Computed values

Compound	Symmetry	Method	Remark	Result	measured
C₁₆H₁₇NO	P2₁	r2SCAN+rVV10	-	E above hull 181 meV/atom; E_coh 4.94 eV atom⁻¹; theoretical density 1.32 g/cm^3	-
RbZn₂(SeO₃)₂(OH)	P1̄	DFT (r2SCAN)	-	E above hull 0.0 meV/atom; E_coh 3.71 eV atom⁻¹; theoretical density 4.10 g/cm^3	-
henmilite (Ca₂Cu[B(OH)₄]₂(OH)₄)	-	DFT (r2SCAN)	-	E above hull 7 meV/atom; E_coh 4.50 eV atom⁻¹; theoretical density 2.52 g/cm^3	density 2.53 g/cm³ (henmilite)
LaPuH2I4	P-6m2	r2SCAN+rVV10	-	E above hull 5 meV/atom; E_coh 3.66 eV atom⁻¹; theoretical density 6.43 g/cm^3; DFT+SOC formation energy -1.342 eV atom⁻¹	-
LaAgTiO₄	P4/nmm	DFT (r2SCAN)	-	E above hull 83 meV/atom; E_coh 6.07 eV atom⁻¹; theoretical density 6.37 g/cm^3	-
NpO₂(CO₃)	Imm2	r2SCAN+rVV10	-	E above hull 0.0 meV/atom; E_coh 6.18 eV atom⁻¹; theoretical density 5.92 g/cm^3; DFT+SOC formation energy -2.355 eV atom⁻¹	-
Cs₂KMg₂H₇	I4/mmm	DFT (r2SCAN)	-	E above hull 15 meV/atom; E_coh 2.16 eV atom⁻¹; theoretical density 3.02 g/cm^3	-
SrIn₂Si₂O₈	P2₁/c	DFT (r2SCAN)	-	E above hull 72 meV/atom; E_coh 5.58 eV atom⁻¹; theoretical density 4.25 g/cm^3	-
Na₃TlF₆	R3̄	DFT (r2SCAN)	-	E above hull 13 meV/atom; E_coh 3.66 eV atom⁻¹; theoretical density 4.36 g/cm^3; DFT+SOC formation energy -2.590 eV atom⁻¹	-
HfTeS₄	P2/m	r2SCAN+rVV10	-	E above hull 72 meV/atom; E_coh 4.44 eV atom⁻¹; theoretical density 5.08 g/cm^3; DFT+SOC formation energy -0.848 eV atom⁻¹	-
Ba₂CuO₂I	P2₁/m	r2SCAN+rVV10	-	E above hull 8 meV/atom; E_coh 4.78 eV atom⁻¹; theoretical density 4.94 g/cm^3; DFT+SOC formation energy -2.158 eV atom⁻¹	-
KRa₂Ni₂F₉	R3m	r2SCAN+U	-	E above hull 12 meV/atom; theoretical density 6.22 g/cm^3; DFT+SOC formation energy -3.208 eV atom⁻¹	-
BaPr2ZnO5	I4/mcm	DFT (r2SCAN)	4f levels left out	E above hull 0.0 meV/atom; theoretical density 6.93 g/cm^3	-
La₁₀Se₁₉	P4₂/n	r2SCAN+rVV10	-	E above hull 0.0 meV/atom; E_coh 5.33 eV atom⁻¹; theoretical density 6.27 g/cm^3	-
CeAuCd	P-62m	DFT (r2SCAN)	One compound that might be among its lowest competing phases, Ce6Au11Cd7 (from our own calculations, space group Cm, with 24 atoms in its primitive cell), went uncalculated, so the energy above the hull may be too low	E above hull 0.0 meV/atom	-
CaLaNpO₆	P3̄1c	DFT (r2SCAN)	-	E above hull 74 meV/atom; E_coh 6.21 eV atom⁻¹; theoretical density 6.02 g/cm^3; DFT+SOC formation energy -3.208 eV atom⁻¹	-